compound; symmetry; theory; remark; result
orthorhombic Ca2ZnMoN4; #31; DFT (r2SCAN); elastically unstable; "elastic modulus c11 165 GPa; elastic modulus c12 73.4 GPa; elastic modulus c13 73.2 GPa; elastic modulus c22 167 GPa; elastic modulus c23 100 GPa; elastic modulus c33 131 GPa"
orthorhombic Ba4Cu; #64; r2SCAN+rVV10; -; "elastic modulus c44 5.1 GPa; elastic modulus c55 6.4 GPa; elastic modulus c66 6.1 GPa"
triclinic Gd2W2O9; #2; DFT (r2SCAN); -; "elastic modulus c24 -2.6 GPa; elastic modulus c25 -7.3 GPa; elastic modulus c26 5.5 GPa; elastic modulus c34 13.3 GPa; elastic modulus c35 -27.4 GPa; elastic modulus c36 -5.7 GPa"
monoclinic Ag2CdGeTeSe3; #8; r2SCAN+rVV10; -; elastic modulus c46 0.2 GPa
tetragonal Hf4ZrN5; #87; DFT (r2SCAN); -; "elastic modulus c11 550 GPa; elastic modulus c12 162 GPa; elastic modulus c13 121 GPa; elastic modulus c33 601 GPa; elastic modulus c44 126 GPa; elastic modulus c66 159 GPa"
monoclinic Co2VO3(PO4); #8; r2SCAN+U and HSE06; -; elastic modulus c46 -4.6 GPa
orthorhombic Sr2Fe(CN)2; #72; DFT (r2SCAN); -; "elastic modulus c44 30.6 GPa; elastic modulus c55 57.6 GPa; elastic modulus c66 34.0 GPa"
BaCa2ZnSe4; Cmcm; r2SCAN+rVV10; -; "elastic modulus c44 14.3 GPa; elastic modulus c55 27.7 GPa; elastic modulus c66 39.2 GPa"
orthorhombic CaSc2Se4; #63; DFT (r2SCAN); -; "elastic modulus c44 26.9 GPa; elastic modulus c55 30.1 GPa; elastic modulus c66 47.8 GPa"
orthorhombic Mg3Ir2Cu; #65; DFT (r2SCAN); -; "elastic modulus c11 234 GPa; elastic modulus c12 52.3 GPa; elastic modulus c13 101 GPa; elastic modulus c22 223 GPa; elastic modulus c23 99.1 GPa; elastic modulus c33 193 GPa"
orthorhombic Ba2MgIn; #63; DFT (r2SCAN); -; "elastic modulus c44 18.8 GPa; elastic modulus c55 7.6 GPa; elastic modulus c66 10.0 GPa"
trigonal BaRuO3; #156; DFT (r2SCAN); elastically unstable; "elastic modulus c11 130 GPa; elastic modulus c12 47.4 GPa; elastic modulus c13 12.5 GPa; elastic modulus c33 243 GPa; elastic modulus c44 -0.6 GPa; elastic modulus c14 -1.3 GPa"
trigonal Mo2Zn9Al3; #164; DFT (r2SCAN); -; "elastic modulus c11 203 GPa; elastic modulus c12 82.4 GPa; elastic modulus c13 54.9 GPa; elastic modulus c33 229 GPa; elastic modulus c44 49.9 GPa; elastic modulus c14 1.2 GPa"
monoclinic Sr3Mg7Ga4; #12; DFT (r2SCAN); -; "elastic modulus c11 78.2 GPa; elastic modulus c12 20.2 GPa; elastic modulus c13 15.6 GPa; elastic modulus c22 84.1 GPa; elastic modulus c23 26.1 GPa; elastic modulus c33 66.9 GPa"
Ba2InGa; Amm2; DFT (r2SCAN); elastically unstable; "elastic modulus c44 14.8 GPa; elastic modulus c55 -2.5 GPa; elastic modulus c66 15.0 GPa"
monoclinic Co3IrTe8; #12; r2SCAN+rVV10; -; "elastic modulus c11 55.7 GPa; elastic modulus c12 31.5 GPa; elastic modulus c13 31.7 GPa; elastic modulus c22 133 GPa; elastic modulus c23 56.7 GPa; elastic modulus c33 133 GPa"
orthorhombic Sr2GaBiSb; #59; r2SCAN+rVV10; -; "elastic modulus c44 23.6 GPa; elastic modulus c55 17.7 GPa; elastic modulus c66 13.1 GPa"
monoclinic NiRhPt; #8; DFT (r2SCAN); -; "elastic modulus c11 364 GPa; elastic modulus c12 188 GPa; elastic modulus c13 147 GPa; elastic modulus c22 341 GPa; elastic modulus c23 181 GPa; elastic modulus c33 391 GPa"
rhombohedral Ti2In2N; #166; DFT (r2SCAN); -; "elastic modulus c11 184 GPa; elastic modulus c12 40.3 GPa; elastic modulus c13 96.9 GPa; elastic modulus c33 224 GPa; elastic modulus c44 54.7 GPa; elastic modulus c14 15.1 GPa"
BaO; P63/mmc; r2SCAN+rVV10; -; "elastic modulus c11 76.2 GPa; elastic modulus c12 69.5 GPa; elastic modulus c13 39.4 GPa; elastic modulus c33 118 GPa; elastic modulus c44 26.3 GPa"
ZrTiIr2Sb2; Pm; DFT (r2SCAN); -; elastic modulus c46 -0.3 GPa
monoclinic RhTi2Te4; #12; DFT (r2SCAN); -; "elastic modulus c44 47.5 GPa; elastic modulus c55 41.0 GPa; elastic modulus c66 37.3 GPa; elastic modulus c15 -9.2 GPa; elastic modulus c25 11.8 GPa; elastic modulus c35 20.4 GPa"
La2Mg4CuAu; Amm2; DFT (r2SCAN); -; "elastic modulus c11 71.6 GPa; elastic modulus c12 42.6 GPa; elastic modulus c13 31.7 GPa; elastic modulus c22 77.5 GPa; elastic modulus c23 42.7 GPa; elastic modulus c33 88.8 GPa"
monoclinic Cr3CoP4; #6; DFT (r2SCAN); -; elastic modulus c46 -9.0 GPa